Task: estimate the PET-OMat-S+D3(BJ) (machine-learned potential) result for C2H9N4O4P (Cc).
Answer: unit cell volume 717.9 Å³ and number of formula units Z 4

Q: What does PET-OMat-S (machine-learned potential) give for Hf5Ni3 (P4/mmm)?
A: The unit cell volume (Z = 1) is 140.2 Å³.

Q: What does r²SCAN give for NiAs-type PtBi (P63/mmc)?
A: The unit cell volume (Z = 2) is 92.04 Å³.

Task: estimate the PET-OMat-S (machine-learned potential) result for NiCr2S4 (Fd-3m).
Answer: unit cell volume 915.7 Å³, number of formula units Z 8 and volume per atom 16.35 Å³

Task: estimate the r2SCAN+rVV10 result for Cs2SrPbF6 (I4/m).
Answer: unit cell volume (20 atoms) 427.2 Å³

Q: What does PBEsol give for CsSnBiBr6 (P312)?
A: The unit cell volume is 385.1 Å³, the number of atoms in the cell is 9 and the volume per atom is 42.79 Å³.

Task: estimate the r²SCAN result for Mg5Ga2 (Ibam).
Answer: unit cell volume 564.2 Å³ and number of formula units Z 4

Task: estimate the HSE06 result for MnS (Cmc21).
Answer: unit cell volume 178.0 Å³ and number of atoms in the cell 8